Calculated properties

cubic Rb$_2$AgInF$_6$ (#225) by DFT-LDA => lowest optical phonon at the zone centre (negative if imaginary) -79.13 cm⁻¹
monoclinic YBS$_3$ (#12) by r2SCAN meta-GGA => lowest optical phonon at the zone centre (negative if imaginary) 104.1 cm⁻¹, mean electronic relative permittivity 6.802, long-wavelength refractive index (mean over directions) 2.608
GaSc3N3As (P3m1) by r2SCAN meta-GGA => lowest optical phonon at the zone centre (negative if imaginary) 39.95 cm⁻¹
WRu3Ge4 (R3) by GGA-PBEsol => lowest optical phonon at the zone centre (negative if imaginary) 99.24 cm⁻¹